DFT results

Formula; Symmetry; System; Method; Remark; Result
Zn₂OSe; I-42d, tetragonal; conduction electrons; r²SCAN+SOC; -; "S at carrier concentration 1e+18 cm⁻³ and T = 300 K -240 μV/K; S at carrier concentration 1e+19 cm⁻³ and T = 300 K -86 μV/K; S at carrier concentration 1e+20 cm⁻³ and T = 300 K -23 μV/K"
LaAuGa2; Cmcm; -; r²SCAN; -; "⟨V_Bader⟩(La) 21.6 Å³; ⟨V_Bader⟩(Au) 25.1 Å³; ⟨V_Bader⟩(Ga) 18.5 Å³"
SrPt4In; F-43m; -; r²SCAN; -; "wavelength of the reflectance dip 500 nm; reflectance at the local minimum of the reflection spectrum 55 %"
NiCu₃; Pmmm, orthorhombic; -; r²SCAN; metallic, and in good metals electrons carry most of the heat; "electronic part of the thermal conductivity at room temperature derived from the electrical resistivity via the W–F law 250 W/m·K; bulk modulus divided by modulus of rigidity 2.80; compressional wave velocity 5.35 km/s; speed of sound (transverse waves) 2.63 km/s; Debye velocity 2.95 km/s; Debye temperature 394 K; lower limit of lattice thermal conductivity 1.2 W/m·K"